First-principles data

According to r2SCAN, Ca2Pd3Au in R-3m has a ρλ product along the least favorable axis of 19.7 ×10⁻¹⁶ Ω m². According to r2SCAN, Ca3Ga4Si2 in No. 12 has a stiffness matrix element C44 of 50.3 GPa, a stiffness matrix element C55 of 53.7 GPa, a stiffness matrix element C66 of 45.3 GPa, a stiffness matrix element C15 of -13.9 GPa, a stiffness matrix element C25 of -16.2 GPa and a stiffness matrix element C35 of -23.3 GPa. At the HSE06 level, Al on Ti's site in Bi12TiO20 in I23 (remark: further charges may be stable) shows a transition level ε(+/-) measured from the VBM of 0.52 eV and a transition level ε(+/-) measured down from the CBM of 3.01 eV. According to r2SCAN, Mg2CuAlTe4 in I-42m has a formation energy from the elements of -0.72 eV atom⁻¹. According to r2SCAN, Pd3Cu2Au4 in No. 12 has a modulus of rigidity of 42.6 GPa, a Young's modulus (Y) of 118 GPa, a Poisson's ratio of 0.38, a volumetric mass density of 14.8 g/cm3, a hydrostatic bulk modulus of 165 GPa and a universal anisotropy factor AU of 1.1. According to HSE06, the (11-1) surface of MoSi2O6 in C2/c (ending in O over Si, from the bulk band edges) has a surface EA of 5.72 eV. At the r2SCAN level, Nd2Mn3Sb4S12(01-1) surface in No. 2 (outermost layer S, subsurface Sb and, on the other side, outermost layer S, subsurface S) shows an average surface energy of the two slab faces of 0.36 J/m^2, a surface LUMO depth below the bulk conduction band minimum of 0.92 eV and a tensile surface stress averaged over both faces and all in-plane directions of 0.5 N/m. At the r²SCAN+rVV10 level, LaYS4(100) surface in No. 4 (against: TiO2) shows a depth of the valence band maximum below the vacuum level in semilocal DFT of 5.65 eV and an E_vac − E_CBM (semilocal DFT) of 5.02 eV. At the r²SCAN+rVV10 with HSE06 band edges level, a hexagonal Al5C3N(0001)/monoclinic AlGa3N4(010) [wurtzite (11-20)] heterostructure shows a valence-band edge of Al5C3N above that of AlGa3N4 of 1.06 eV and a conduction-band edge of Al5C3N above that of AlGa3N4 of -0.37 eV. According to r2SCAN, CaMgO2 in Pnma has a bulk modulus K of 127 GPa. At the r2SCAN level, Hf2RhAu3 in No. 99 shows a formation energy from the elements of -0.71 eV atom⁻¹. At the r2SCAN level, Ca8Au3Si12 in No. 3 shows a formation energy from the elements of -0.57 eV atom⁻¹. According to PBEsol, ordered Sc0.5In0.5N in No. 51 has an aggregate shear-wave velocity VS of 3.238 km/s and a Debye temperature derived from elastic moduli of 449.6 K. At the r2SCAN level, LiDyP4O12 in C2/c (at 600 K) shows a median phonon MFP for thermal transport of 9.8 nm, a median phonon group velocity (heat-carrying modes) of 3.0 km/s and a median τph (heat carriers) of 3.1 ps. According to r2SCAN, RbKCuF6 in P312 has a magnetic moment at the Cu site of 0.53 μ_B. At the PBEsol level, NaCaP in P4/nmm shows a lowest ω_opt(Γ) (< 0 if imaginary) of -55.77 cm⁻¹, a mean high-frequency relative permittivity of 6.382 and a directionally averaged long-wavelength refractive index of 2.526.